Simulation summary

crystal	space group	functional	remark	result
MnTaSe5	P21/m, No. 11	EV93	not the ground state	net moment 3.73 μB/formula unit
Ni5SiO8	P-31m, No. 162	r2SCAN+U	the magnetic order is undecided	total spin moment per formula unit 8.00 μB